We ran r²SCAN+rVV10 on C16H13BrN2O2 (P-1) and found that its m$_{e}$* is 14.00 mₑ.
We ran DFT (LDA) on Cs4SnPb3Br12 (I4/m) and found that its m$_{e}$* is 0.20 mₑ.
When ZnCu$_{2}$SiTe$_{2}$S$_{2}$ (C2, monoclinic) is calculated with DFT-r2SCAN, the m$_{e}$* is 0.20 mₑ.
We ran PBEsol+D3(BJ) on MgBeCd4Se2Te4 (C2) and found that its m$_{e}$* is 0.09 mₑ.